r²SCAN+rVV10 gives Cs3RbAu2P2 (Pm, no. 6) an average Bader charge of Cs of 0.71 e, an average Bader charge of Rb of 0.75 e, an average Bader charge of Au of -0.50 e and an average Bader charge of P of -0.94 e. r2SCAN predicts that ZrPd6Cu (P4/mmm, no. 123) has a wavelength at the reflectance minimum of 740 nm and a reflectance R(λ_dip) of 48 %.